First-principles data

## Zn$_{2}$Ge$_{2}$As$_{3}$P [C2]
r²SCAN results
remark: signs depend on the cell's orientation
second-harmonic coefficient (d16): -141 pm/V
second-harmonic coefficient (d23): 123 pm/V
second-harmonic coefficient (d14): 106 pm/V
second-harmonic coefficient (d22): -12.0 pm/V

## CaBiRuO$_{6}$ (calcium bismuth ruthenium oxide) [P-31c]
r²SCAN results
electron density of states mass: 2.2 m_e
effective density of conduction states at 300 K: 8e+19 per cm³
distance to the next conduction band of its spin: 0.00 eV
hole mass: 2.9 m_e
hole density of states mass: 4.4 m_e
effective density of valence states at 300 K: 2.3e+20 per cm³

## Si$_{7}$C [Amm2], -2% equibiaxial strain in (010)
GFN1-xTB (tight binding) results
volume: 18.6 Å³/atom

## ordered ZrS$_{1.5}$Te$_{0.5}$ [Pm]
r²SCAN+D3(BJ) results
energy of formation: -1.66 eV/atom

## Al$_{2}$In$_{2}$PAs$_{3}$ [Cmm2], -1.5% equibiaxial strain in (001)
PBEsol+D3(BJ) results
energy relative to the unstrained cell: 3.426 meV/atom
mean in-plane stress, positive in tension: -1.483 GPa

## Pmn21 WTe2(001) on P4/nmm PrOBr(001)
r²SCAN+rVV10 results
remark: this method failed a lab check: work of separation
work of separation: 0.213 J/m²

## LiSeBr4 [P-1]
r²SCAN+rVV10 results
hole density of states mass: 0.88 m_e
effective density of valence states at 300 K: 2.1e+19 per cm³
distance to the next valence band of its spin: 0.97 eV

## NdTl3 [Pm-3m]
r²SCAN results
remark: metallic, and in good metals electrons carry most of the heat
electronic thermal conductivity by Wiedemann Franz at 300 K: 39 W/(m K)
bulk over shear modulus: 2.59
longitudinal sound speed: 2.66 km/s
transverse sound speed: 1.34 km/s
mean sound speed: 1.51 km/s
Debye temperature: 148 K
minimum lattice thermal conductivity: 0.33 W/(m K)

## copper(II) tetrachloroaluminate [P2$_{1}$/c]
r²SCAN+rVV10 results
electron density of states mass: 17 m_e
effective density of conduction states at 300 K: 1.7e+21 per cm³
distance to the next conduction band of its spin: 0.00 eV
distance to the conduction bottom of the other spin: 4.33 eV
hole mass: 11 m_e
hole mass within layers: 8.4 m_e

## Mg-Ga compound MgGa$_{4}$ [I4/mmm]
r²SCAN results
resistivity times mean free path along worst axis: 20.7 ×10⁻¹⁶ Ω m²

## zincblende manganese selenide, at a temperature of 300 K
r²SCAN results
cubic forces at classical thermal displacements percent of harmonic: 24
four phonon percent of heat carrying phonons scattering: 30
tunnelling percent of conductivity: 1

## Mn-Ni-Zn compound MnNi$_{15}$Zn$_{4}$ [P4/mmm]
r²SCAN, with independent particles results
film's extinction coefficient k at 193 nm: 1.82
film's refractive index n at 193 nm: 1.21

## In$_{2}$B$_{2}$Al$_{3}$As$_{7}$ [R3m]
PET-OMat-S (machine-learned potential) results
remark: without LO-TO splitting
top optical phonon: 607 cm-1

## Ti-Ta-Cu compound TiTaCu [P4/nmm], (100) surface, 9.5 Å thick layer
r²SCAN+D3(BJ) results
density of states within about 0.2 eV of the Fermi level: 0.920 states/eV per atom

## SnHgCu$_{2}$SeS$_{3}$ [Cm], Co substitutional on Sn ($\mathrm{Co_{Sn}}$)
r²SCAN with HSE06 band edges results
transition level above valence band (+1/-1): 0.37 eV
transition level below conduction band (+1/-1): 0.25 eV

## Zr-Ta compound ZrTa$_{2}$ [P6$_{3}$/mmc]
r²SCAN results
electrons per atom (filled shells, Zr 4d): 3.0
band centre from the Fermi level (filled shells, Zr 4d): -1.11 eV
electrons per atom (filled shells, Ta 5d): 4.1
band centre from the Fermi level (filled shells, Ta 5d): -1.49 eV